Simulation summary

1. BaSnNbN₃ (Pna2₁): r2SCAN+rVV10 unit cell volume (24 atoms) 457.0 Å³, volume per atom 19.04 Å³
2. Zn₂GeS₄ (I4̄): DFT-r2SCAN unit cell volume 289.5 Å³, number of formula units Z 2, volume per atom 20.68 Å³